Simulation summary

LiCu$_{3}$TiTe$_{4}$ (P$\bar{4}$3m, #215), +3% (111) biaxial strain by HSEsol+SOC → minimum optical phonon frequency ω$_{min}$ at the Γ point (imaginary modes negative) 57.10 cm⁻¹
SrNi$_{2}$Cd (R$\bar{3}$m, #166) by PBEsol → minimum optical phonon frequency ω$_{min}$ at the Γ point (imaginary modes negative) 66.52 cm⁻¹